Computed values

La5Sn (Cmmm) | r²SCAN | Bader volume averaged over La sites 32.7 Å³ | Bader volume averaged over Sn sites 41.1 Å³
trigonal BiS2Sc (P3m1) | r2SCAN+rVV10 | Bader volume averaged over Bi sites 31.6 Å³ | Bader volume averaged over Sc sites 9.8 Å³ | Bader volume averaged over S sites 26.7 Å³
tetragonal Co2MnNNi (P4/mmm) | r²SCAN | Bader volume averaged over Mn sites 10.0 Å³ | Bader volume averaged over Co sites 10.7 Å³ | Bader volume averaged over Ni sites 13.6 Å³ | Bader volume averaged over N sites 8.0 Å³
Ag3IrI2Cl6 (C2/m) | r2SCAN+rVV10 | Bader volume averaged over Ag sites 19.2 Å³ | Bader volume averaged over Ir sites 14.3 Å³ | Bader volume averaged over I sites 37.3 Å³ | Bader volume averaged over Cl sites 24.9 Å³
hexagonal Ga2WZr6 (P-62m) | r²SCAN | Bader volume averaged over Zr sites 17.7 Å³ | Bader volume averaged over W sites 29.8 Å³ | Bader volume averaged over Ga sites 26.1 Å³
Ca4Rh2Ag (I4/mmm) | r²SCAN | Bader volume averaged over Ca sites 15.3 Å³ | Bader volume averaged over Rh sites 37.0 Å³ | Bader volume averaged over Ag sites 34.9 Å³
tetragonal Mn2NbTi (P4/mmm) | r²SCAN | Bader volume averaged over Ti sites 9.9 Å³ | Bader volume averaged over Nb sites 14.6 Å³ | Bader volume averaged over Mn sites 15.2 Å³
monoclinic InPt2Y (P2_1/m) | r²SCAN | Bader volume averaged over Y sites 14.7 Å³ | Bader volume averaged over Pt sites 24.2 Å³ | Bader volume averaged over In sites 17.6 Å³
Y3MnPd12 (P4/mmm) | r²SCAN | Bader volume averaged over Y sites 13.1 Å³ | Bader volume averaged over Mn sites 11.2 Å³ | Bader volume averaged over Pd sites 17.9 Å³
La2Sc2Ga2O (I4/mmm) | r²SCAN | Bader volume averaged over La sites 26.2 Å³ | Bader volume averaged over Sc sites 11.8 Å³ | Bader volume averaged over Ga sites 34.5 Å³ | Bader volume averaged over O sites 12.7 Å³
tetragonal As2CdO8Th (I-4m2) | r²SCAN | Bader volume averaged over Cd sites 13.7 Å³ | Bader volume averaged over Th sites 16.8 Å³ | Bader volume averaged over As sites 7.7 Å³ | Bader volume averaged over O sites 15.0 Å³
Ba3Ag4Al4 (Cmcm) | r²SCAN | Bader volume averaged over Ba sites 30.4 Å³ | Bader volume averaged over Ag sites 32.8 Å³ | Bader volume averaged over Al sites 17.2 Å³
orthorhombic AgBr5PbRb2 (Cmc2_1) | r2SCAN+rVV10 | Bader volume averaged over Rb sites 27.7 Å³ | Bader volume averaged over Ag sites 24.0 Å³ | Bader volume averaged over Pb sites 25.6 Å³ | Bader volume averaged over Br sites 38.9 Å³
La3RuPd2 (Cmmm) | r²SCAN | Bader volume averaged over La sites 21.7 Å³ | Bader volume averaged over Ru sites 25.8 Å³ | Bader volume averaged over Pd sites 26.1 Å³
TlMo6O17 (P-3m1) | r2SCAN+U | Bader volume averaged over Tl sites 27.6 Å³ | Bader volume averaged over Mo sites 10.1 Å³ | Bader volume averaged over O sites 16.0 Å³
Tl3Ba2USe6 (C2/m) | r2SCAN+rVV10 | Bader volume averaged over Tl sites 33.4 Å³ | Bader volume averaged over Ba sites 28.1 Å³ | Bader volume averaged over U sites 20.0 Å³ | Bader volume averaged over Se sites 36.2 Å³
hexagonal Nb3RhTe6 (P6_322) | r²SCAN | Bader volume averaged over Rh sites 17.5 Å³ | Bader volume averaged over Nb sites 16.3 Å³ | Bader volume averaged over Te sites 29.6 Å³
tetragonal Bi2InMg2 (P4/mbm) | r2SCAN+rVV10 | Bader volume averaged over Mg sites 8.2 Å³ | Bader volume averaged over In sites 30.7 Å³ | Bader volume averaged over Bi sites 43.8 Å³
tetragonal Ag2F8Sr (I-4) | r²SCAN | Bader volume averaged over Ag sites 14.6 Å³ | Bader volume averaged over Sr sites 16.6 Å³ | Bader volume averaged over F sites 14.0 Å³
Y3TaN4 (Cmmm) | r²SCAN | Bader volume averaged over Y sites 12.8 Å³ | Bader volume averaged over Ta sites 11.8 Å³ | Bader volume averaged over N sites 13.9 Å³
NiCu5Zn6 (Cmmm) | r²SCAN | Bader volume averaged over Ni sites 12.6 Å³ | Bader volume averaged over Cu sites 12.5 Å³ | Bader volume averaged over Zn sites 12.0 Å³
orthorhombic Fe5Ga7Y (Imm2) | r²SCAN | Bader volume averaged over Y sites 14.8 Å³ | Bader volume averaged over Fe sites 13.0 Å³ | Bader volume averaged over Ga sites 15.7 Å³
orthorhombic CdO4Sr3 (Cmmm) | r²SCAN | Bader volume averaged over Sr sites 16.3 Å³ | Bader volume averaged over Cd sites 16.7 Å³ | Bader volume averaged over O sites 15.7 Å³
monoclinic Bi2In3Sr (C2/m) | r2SCAN+rVV10 | Bader volume averaged over Sr sites 21.3 Å³ | Bader volume averaged over In sites 29.0 Å³ | Bader volume averaged over Bi sites 40.7 Å³